At the MACE-MPA-0 (machine-learned potential) level, HfSi$_{2}$N$_{4}$ (No. 11) shows a unit cell volume of 172.3 Å³ and a number of formula units Z of 2. At the r2SCAN+U level, Fe$_{2}$O$_{3}$ (No. 64) shows a unit cell volume of 441.2 Å³ and a number of atoms in the cell of 40. According to DFT-r2SCAN, PtGe$_{2}$ (No. 225) has a unit cell volume of 217.8 Å³, a number of formula units Z of 4 and a volume per atom of 18.15 Å³. At the DFT-r2SCAN level, Sr$_{2}$Ir$_{4}$ZnGe$_{3}$ (No. 115) shows a unit cell volume (10 atoms) of 186.5 Å³ and a volume per atom of 18.65 Å³. According to DFT-r2SCAN, MgRh$_{2}$In (No. 225) has a unit cell volume of 249.2 Å³, a number of atoms in the cell of 16 and a volume per atom of 15.57 Å³. At the PET-OMAD-S (machine-learned potential) level, LN-type ZnSnO$_{3}$ shows a unit cell volume (hexagonal axes, Z = 6) of 338.5 Å³ and a volume per atom of 11.28 Å³. At the SevenNet-l3i5 (machine-learned potential) level, NbNiB$_{2}$ (No. 62) shows a unit cell volume (16 atoms) of 155.7 Å³. According to DFT-PBEsol, NaIn$_{3}$As$_{2}$Se$_{2}$ (No. 115) has a unit cell volume of 235.4 Å³ and a number of formula units Z of 1. According to r2SCAN+rVV10, K$_{2}$Sn$_{2}$Se$_{5}$ (No. 15) has a unit cell volume (36 atoms) of 1070 Å³. According to DFT-HSE06, Ta$_{2}$V$_{2}$GeSi (No. 99) has a unit cell volume of 88.42 Å³, a number of formula units Z of 1 and a volume per atom of 14.74 Å³. According to r2SCAN+rVV10+SOC, Mg2Zr2Zn (I4/mmm) has a unit cell volume of 204.1 Å³ and a number of atoms in the cell of 10. According to DFT (LDA), Ca3Ga2O5Cl2 (I4/mmm) has a unit cell volume of 322.6 Å³ and a number of atoms in the cell of 24.